## Ba₂Cr₂O₆Sr in I4/mmm, tetragonal
r2SCAN+U shifted to the HSE06 gap results
refractive index at 589 nm (E ⊥ c): 2.72
refractive index for 589 nm light polarised parallel to the c-axis: 2.08

## BaMo6O10 in Pnma
r2SCAN+U shifted to the HSE06 gap results
refractive index for 589 nm light polarised parallel to the a-axis: 3.21
index of refraction along b at a wavelength of 589 nm: 3.23
refractive index for 589 nm light polarised parallel to the c-axis: 3.43

## Ba₆Bi₂O₁₈Te₃ in Immm, orthorhombic
r2SCAN shifted to the HSE06 gap results
refractive index for 589 nm light polarised parallel to the a-axis: 2.14
index of refraction along b at a wavelength of 589 nm: 2.13
refractive index for 589 nm light polarised parallel to the c-axis: 2.13

## C₁₆H₁₁NO₃ in P1̄, triclinic
r2SCAN+rVV10 shifted to the HSE06 gap results
index of refraction at 589 nm along a principal axis tilted 44° from a: 1.43
refractive index at 589 nm at 45° to the c axis: 1.97
n (λ = 589 nm, E at 22° to b): 2.23

## SbSe₃Y in P2₁/m, monoclinic
r2SCAN+rVV10 shifted to the HSE06 gap results
n(589 nm) nearly ⊥ ab: 3.20
index of refraction at 589 nm along a principal axis tilted 7° from a: 3.45
index of refraction along b at a wavelength of 589 nm: 3.86

## C₂₄H₂₀I₂N₄O₁₀ in P1̄, triclinic
r2SCAN+rVV10 shifted to the HSE06 gap results
refractive index at 589 nm at 4° to the c axis: 1.79
index of refraction at 589 nm along a principal axis tilted 34° from a: 1.99
n (λ = 589 nm, E at 36° to b): 2.30

## AgAsCa in P6₃mc, hexagonal
r2SCAN shifted to the HSE06 gap results
refractive index at 589 nm (E ⊥ c): 4.19
refractive index for 589 nm light polarised parallel to the c-axis: 4.11

## C₁₂H₁₀Cl₂CuN₂O₅ in P1̄, triclinic
r2SCAN+rVV10 shifted to the HSE06 gap results
index of refraction at 589 nm along a principal axis tilted 36° from a: 1.57
refractive index at 589 nm at 52° to the c axis: 2.00
n (λ = 589 nm, E at 18° to b): 2.08

## Cl₄CoLiNa in C2, monoclinic
r2SCAN+U+rVV10 shifted to the HSE06 gap results
index of refraction along b at a wavelength of 589 nm: 1.68
index of refraction at 589 nm along a principal axis tilted 10° from a: 1.71
refractive index at 589 nm at 28° to the c axis: 1.72

## BBr₃K in P2₁/c, monoclinic
r2SCAN+rVV10 shifted to the HSE06 gap results
index of refraction along b at a wavelength of 589 nm: 1.80
refractive index at 589 nm at 61° to the c axis: 1.83
index of refraction at 589 nm along a principal axis tilted 28° from a: 1.87

## C₄H₄N₂O₁₀V₄Zn in Cmcm, orthorhombic
r2SCAN+rVV10 shifted to the HSE06 gap results
refractive index for 589 nm light polarised parallel to the a-axis: 2.15
index of refraction along b at a wavelength of 589 nm: 2.25
refractive index for 589 nm light polarised parallel to the c-axis: 2.89

## Cl₈LaNaPb₂ in P2/m, monoclinic
r2SCAN+rVV10 shifted to the HSE06 gap results
refractive index at 589 nm at 29° to the c axis: 1.89
index of refraction at 589 nm along a principal axis tilted 29° from a: 1.91
index of refraction along b at a wavelength of 589 nm: 1.94

## As₂Ba₂EuO₈ in R3̄m, rhombohedral
r2SCAN shifted to the HSE06 gap results
refractive index at 589 nm (E ⊥ c): 1.79
refractive index for 589 nm light polarised parallel to the c-axis: 1.81

## NaLaP2O7 in Pnma
r2SCAN shifted to the HSE06 gap results
refractive index for 589 nm light polarised parallel to the a-axis: 1.63
index of refraction along b at a wavelength of 589 nm: 1.65
refractive index for 589 nm light polarised parallel to the c-axis: 1.64

## AlH₆Pm in R3̄m, rhombohedral
r2SCAN shifted to the HSE06 gap results
refractive index at 589 nm (E ⊥ c): 2.48
refractive index for 589 nm light polarised parallel to the c-axis: 2.50

## AlSb₅Sn₄ in R3m, rhombohedral
r2SCAN+rVV10 shifted to the HSE06 gap results
refractive index at 589 nm (E ⊥ c): 4.05
refractive index for 589 nm light polarised parallel to the c-axis: 3.82

## Cl₂I₂K₂Sr in I4/mmm, tetragonal
r2SCAN+rVV10 shifted to the HSE06 gap results
refractive index at 589 nm (E ⊥ c): 1.72
refractive index for 589 nm light polarised parallel to the c-axis: 1.75

## C8H7N9O8 in P-1
r2SCAN+rVV10 shifted to the HSE06 gap results
n (λ = 589 nm, E at 55° to b): 1.68
index of refraction at 589 nm along a principal axis tilted 19° from a: 1.87
n (λ = 589 nm, E at 38° to b): 1.97

## Bi₂NiO₆Ti in P2₁/c, monoclinic
r2SCAN+U shifted to the HSE06 gap results
index of refraction along b at a wavelength of 589 nm: 2.65
RI (λ = 589 nm, ⊥ ab plane): 2.66
refractive index for 589 nm light polarised parallel to the a-axis: 2.70

## As₂CsInMg in C2/m, monoclinic
r2SCAN+rVV10 shifted to the HSE06 gap results
refractive index at 589 nm at 24° to the c axis: 2.90
index of refraction along b at a wavelength of 589 nm: 3.09
index of refraction at 589 nm along a principal axis tilted 33° from a: 3.17

## AsGaSSi in P3m1, trigonal
r2SCAN+rVV10 shifted to the HSE06 gap results
refractive index at 589 nm (E ⊥ c): 3.12
refractive index for 589 nm light polarised parallel to the c-axis: 3.00

## Rb3Na2CuP2 in P63/mmc
r2SCAN+rVV10 shifted to the HSE06 gap results
refractive index at 589 nm (E ⊥ c): 2.83
refractive index for 589 nm light polarised parallel to the c-axis: 3.50

## MnO₃Zn in Pnma, orthorhombic
r2SCAN+U shifted to the HSE06 gap results
refractive index for 589 nm light polarised parallel to the a-axis: 2.99
index of refraction along b at a wavelength of 589 nm: 3.02
refractive index for 589 nm light polarised parallel to the c-axis: 2.89

## Cu2HfS3 in C2/m
r2SCAN shifted to the HSE06 gap results
index of refraction at 589 nm along a principal axis tilted 36° from a: 3.16
index of refraction along b at a wavelength of 589 nm: 3.30
refractive index at 589 nm at 41° to the c axis: 3.47